Simulation summary

Crystal & Space group & Functional & Remark & Result \\
\hline
tetragonal Pd$_2$Fe$_3$ & No. 139 & PBE & - & volume of the unit cell (Z = 2) 133.9 Å³; volume per atom 13.39 Å³ \\
orthorhombic Pr$_3$Ge$_2$Si$_2$ & No. 71 & r2SCAN & - & cell volume V (14 atoms) 331.2 Å³ \\
tetragonal SrSe$_3$ & No. 113 & r2SCAN & - & unit-cell volume 210.7 Å³; number of formula units Z 2 \\
Ti12AlCd3P2 & P-6 & r2SCAN & - & unit-cell volume (Z = 1) 307.2 Å³ \\
tetragonal MgOs & No. 129 & PBE & - & unit cell volume (Z = 2) 68.16 Å³ \\
Hf2WNi & P4/mmm & MS0 & - & conventional cell volume (Z = 1) 66.74 Å³; volume per atom 16.68 Å³ \\
In5P2AsSb2 & R3m & PBEsol & - & unit cell volume (hexagonal axes) 884.7 Å³; number of formula units Z 3 \\
K2SiAs2 & Ibam & PBEsol & - & unit cell volume (20 atoms) 579.2 Å³; volume per atom 28.96 Å³ \\
CaZnSi7P2 & P21/m & HSE06 & - & unit cell volume 443.1 Å³; number of atoms in the cell 22; volume per atom 20.14 Å³ \\
Ca4GdSe5 & I4/mmm & r2SCAN & - & volume of the unit cell (Z = 2) 514.2 Å³ \\
NbMnCoPt & Pmmm & LDA & - & unit cell volume (Z = 1) 51.28 Å³ \\
Na7LiGe2O8 & P1 & r2SCAN & - & cell volume 231.1 Å³; number of formula units Z 1 \\
tetragonal ordered CdSe$_{0.5}$S$_{0.5}$ & No. 123 & rev-vdW-DF2 & - & volume of the conventional unit cell 87.25 Å³; number of atoms in the cell 4 \\
SbSBr & Pnma & PBE & it relaxed far from the starting structure & volume of the conventional unit cell (12 atoms) 372.7 Å³ \\
monoclinic CsBe$_3$SeI$_5$ & No. 4 & r2SCAN+rVV10 & - & unit cell volume (20 atoms) 645.2 Å³ \\
trigonal Lu$_2$CCl$_2$ & No. 156 & r2SCAN+rVV10 & - & unit cell volume (5 atoms) 99.85 Å³; volume per atom 19.97 Å³ \\